According to r2SCAN+U+rVV10, TiVO4 in Pc has a computed direct band gap of 1.31 eV.

At the r²SCAN level, Ba2BN2F in Pnma, orthorhombic shows a CBM effective mass of 0.90 m₀.